We ran r2SCAN meta-GGA on Ta2W3Mo (Cmmm) and found that its density of states at the Fermi level with spin-orbit coupling is 0.39 per eV per atom. We ran r²SCAN+rVV10 on RhY6Sb2 (P-62m) and found that its density of states at the Fermi level with spin-orbit coupling is 0.49 per eV per atom. We ran r2SCAN meta-GGA on AgPtCa2 (Fm-3m) and found that its density of states at the Fermi level with spin-orbit coupling is 0.56 per eV per atom. When Ti5NbIr2 (P-4m2) is calculated with r2SCAN meta-GGA, the density of states at the Fermi level with spin-orbit coupling is 0.91 per eV per atom and the spin-orbit-corrected cohesive energy E_coh is 5.91 eV atom⁻¹.